Computed values

compound & symmetry & case & theory & result \\
\hline
BaPt₄B & P6/mmm & - & r²SCAN & first-neighbor distance r(Pt–B) 2.21 angstrom; smallest platinum–platinum separation d_min 2.79 angstrom; first-neighbor distance r(Ba–Pt) 3.20 angstrom \\
Fe2Pt4Ni3 & C2/m & (100) surface, 7.8 Å film & r²SCAN & D(E) averaged from about 0.2 eV below to about 0.2 eV above EF 0.613 states/eV per atom; near-EF spin polarization -43.57 %; max. atomic spin moment ms 3.485 μ_B \\